Within GFN1-xTB (tight binding), InAl3P2As2 (#115) (+1% axial strain in the [110] direction) is found to have a volume of 23.0 Å³ per atom.

Rh7Sn (#225) was studied in DFT (r2SCAN), where its unscreened plasma energy of free electrons equals 6.74 eV, its plasmonic quality −ε1/ε2 at 633 nm equals 1.1, its sunlight absorbed by an opaque piece equals 22 %, its daylight through a 10 nm film equals 17 % and its mean interband ε2 from 800 to 2500 nm equals 61.

CrPd6Sn (#123) was studied in DFT (r2SCAN), where its formation energy equals -0.31 eV per atom.

Hf2Rh6C (Fm-3m) was studied in DFT-PBEsol, where its calculated band gap equals 0.00 eV.

TlLaSe2 (#166) was studied in r2SCAN+rVV10, where its shear modulus equals 21.5 GPa, its Young's modulus equals 54.9 GPa, its Poisson ratio equals 0.28, its density equals 6.57 g/cm³, its hydrostatic bulk modulus equals 41.0 GPa and its universal anisotropy index equals 1.0.

Free carriers (electrons) in 2H-WSe2 was studied in PBEsol on HSE06 bands + SOC, where its drift mobility at 300 K equals 200 cm²/(V s), its weighted mobility at 300 K equals 420 cm²/(V s), its diffusion coefficient at 300 K equals 5.2 cm²/s, its momentum relaxation time at 300 K equals 58 fs, its acoustic branches share of resistance to nearest 5 percent equals 25 and its conductivity mass at 300 K equals 0.51 m_e.

Within DFT (r2SCAN), CaMg2Zn2Sn2 (R-3m) is found to have a permittivity at 633 nm (ε1) of 8.9 and a permittivity at 633 nm (ε2) of 32.

Within r2SCAN with hybrid band edges, the Ta0.9Lu0.1O2.4–GaN interface (remark: a learned potential made the glass; this method failed a lab check: barrier for electrons) is found to have an electron barrier of 1.127 eV.

Within DFT (r2SCAN), CaHgTi2O6 (#15) is found to have an energy above hull of 55 meV/atom, a cohesive energy of 5.65 eV/atom, a density of 4.99 g/cm³ and a formation energy with spin-orbit coupling of -2.753 eV/atom.

La2Ni3 (#64) (+2% uniaxial deformation along [001], cell otherwise fixed) was studied in MS2, where its density of states within about 0.2 eV of the Fermi level equals 0.814 states/eV per atom.

Within DFT (r2SCAN), the Zr4GeSi (101) surface (#124) (terminated by 2 Zr over GeSi) is found to have an outer atoms move out from slab middle (Zr) of -0.15 Å.

Within r2SCAN+U, CaLaCrSnO6 (#7) is found to have a gap slope with pressure of 19.6 meV/GPa, a calculated gap slope with log volume of -3.48 eV, a calculated least direct gap slope with log volume of -3.40 eV, a log moment slope with log volume of 0.14 and a hydrostatic bulk modulus of 177 GPa.

Within DFT (r2SCAN), Rb2TlInO4 (#10) is found to have an energy above hull of 5 meV/atom, a cohesive energy of 3.59 eV/atom, a density of 7.12 g/cm³ and a formation energy with spin-orbit coupling of -1.411 eV/atom.

The complex formed by a Lu-on-Hf substitution and a N-on-O substitution in monoclinic HfO2 was studied in DFT (r2SCAN) (remark: the host may rearrange around Lu_Hf–N_O(+1)), where its transition level above valence band (+1/-2) equals 1.26 eV.

FrFeTe2 (#71) was studied in r2SCAN+rVV10, where its electron effective mass equals 2.10 electron masses.

Within DFT (r2SCAN), Mo2Pt9Zn (P4/mmm) is found to have a mean Bader basin volume (Mo) of 12.3 Å³, a mean Bader basin volume (Pt) of 16.3 Å³ and a mean Bader basin volume (Zn) of 10.2 Å³.

Free carriers (electrons) in Cu2InAlSeS3 (#1) was studied in HSE06 + SOC, where its highest power factor over relaxation time (300 K) equals 1.8 ×10¹⁰ W/(m K² s), its highest power factor over relaxation time (600 K) equals 4.8 ×10¹⁰ W/(m K² s) and its highest power factor over relaxation time (900 K) equals 8.5 ×10¹⁰ W/(m K² s).

Sc2Mg3In (#69) was studied in DFT (r2SCAN), where its plasma frequency equals 3.73 eV, its rms Fermi velocity equals 4.24 ×10⁵ m/s, its resistivity times mean free path equals 16.2 ×10⁻¹⁶ Ω m², its lowest plasma frequency equals 2.82 eV, its highest plasma frequency equals 4.90 eV and its resistivity times mean free path along best axis equals 10.4 ×10⁻¹⁶ Ω m².

the Au2Cu (001) surface (#139) (21.9 Å thick film) was studied in MACE-MPA-0 (machine-learned potential), where its surface energy equals 0.65 J/m².

V5Mn4Rh (#123) was studied in DFT (r2SCAN), where its magnetisation equals 0.033 T and its spin polarisation at Fermi level equals -2 %.

tetragonal Cu2CdGeSe4(001) on cubic AlAs(110), fit 2 was studied in r2SCAN+rVV10, where its work of separation equals 0.416 J/m², its shortest distance across equals 2.37 Å and its interface dipole equals 0.204 eV.

Within DFT-PBEsol, Al7P4SbAs2 (P1) is found to have a hole mass (harmonic mean over directions) of 0.309 m_e, a shear modulus (Hill average) of 40.93 GPa, a Young's modulus (Hill average) of 104.2 GPa, a highest zone-centre vibration of the computed cell of 423.5 cm⁻¹, an energy of mixing from Al7P4Sb3 and Al7P4As3 in the R3 structure of 4.600 meV/atom and a Poisson's ratio (Hill average) of 0.274.

Within a learned potential, amorphous Si21.7La11.4Al2.5O64.3 is found to have a density of 3.711 g/cm³, a number density of 67.875 atoms/nm³ and a mean coordination of the cations of 5.000.

FeRhAs6 (C2/m) was studied in DFT (r2SCAN) (remark: metallic, and in good metals electrons carry most of the heat), where its bulk over shear modulus equals 1.42, its longitudinal sound speed equals 5.73 km/s, its transverse sound speed equals 3.45 km/s, its mean sound speed equals 3.82 km/s, its Debye temperature equals 430 K and its minimum lattice thermal conductivity equals 1.0 W/(m K).

CaMg7O8 (Fm-3m) was studied in r2SCAN+U ΔSCF, scaled to measurement, where its estimated energy of Ce³⁺'s lowest 4f-5d absorption equals 2.82 eV.

Within hybrid DFT (HSE06), RaSrF2 (#166) is found to have a calculated band gap of 0.00 eV.

Within DFT (r2SCAN), V6C5 (P3112) (at 600 K) (remark: metallic, and in good metals electrons carry most of the heat; by PBEsol, their part is 13 W/(m K) at 300 K; the lattice part leaves out scattering by electrons, so may be too high) is found to have a lattice thermal conductivity within one 100 nm grain (a) of 12 W/(m K), a lattice thermal conductivity within one 100 nm grain (b) of 12 W/(m K) and a lattice thermal conductivity within one 100 nm grain (c) of 11 W/(m K).

Within DFT (r2SCAN), Li6CaCeO6 (P-31c) is found to have an energy above hull of 44 meV/atom, a cohesive energy of 4.81 eV/atom and a density of 3.40 g/cm³.

Within r2SCAN+rVV10, Ca5TeSe4 (#87) is found to have a calculated band gap of 2.29 eV.

CsEr6CI12 (#148) was studied in r2SCAN+rVV10, where its vibrational free energy (50 K) equals 16 meV/atom, its vibrational free energy (100 K) equals 7 meV/atom, its vibrational free energy (200 K) equals -26 meV/atom, its vibrational free energy (298 K) equals -70 meV/atom, its vibrational free energy (600 K) equals -251 meV/atom and its vibrational free energy (1000 K) equals -551 meV/atom.

P63/mmc WS2(0001) on R-3m KDyS2(0001) was studied in r2SCAN+rVV10 with HSE06 band edges (remark: 4f levels left out), where its valence offset (film less substrate) equals -0.62 eV and its conduction offset (film less substrate) equals -2.28 eV.

the Sc3Zn3O (111) surface (#227) (terminated by 3 Zn over 3 Sc) was studied in DFT (r2SCAN), where its work function equals 3.83 eV.